## Y2NiAu3 (Pmm2)
r2SCAN results
ρλ along the worst axis: 15.3 ×10⁻¹⁶ Ω m²

## orthorhombic Cu$_3$Ni$_{13}$ (Amm2)
r2SCAN results
ρλ along the worst axis: 8.70 ×10⁻¹⁶ Ω m²
spin polarization of the current: 76 %

## tetragonal Mn$_4$VTi$_5$ (P4/mmm)
r2SCAN results
ρλ along the worst axis: 27.7 ×10⁻¹⁶ Ω m²
spin polarization of the current: -39 %

## tetragonal Co$_3$Fe$_5$ (I4/mmm)
r2SCAN results
ρλ along the worst axis: 15.9 ×10⁻¹⁶ Ω m²
spin polarization of the current: 90 %

## monoclinic Bi$_3$Ti$_7$ (C2/m)
r2SCAN results
ρλ along the worst axis: 39.8 ×10⁻¹⁶ Ω m²

## tetragonal Sn$_4$InAg$_3$Ca$_2$ (P$\bar{4}$m2)
r2SCAN results
ρλ along the worst axis: 139 ×10⁻¹⁶ Ω m²

## trigonal Hf$_4$Ge$_2$CN (P$\bar{3}$m1)
r2SCAN results
ρλ along the worst axis: 19.2 ×10⁻¹⁶ Ω m²

## orthorhombic AuAgLa$_2$ (Pmc2$_1$)
r2SCAN results
ρλ along the worst axis: 32.7 ×10⁻¹⁶ Ω m²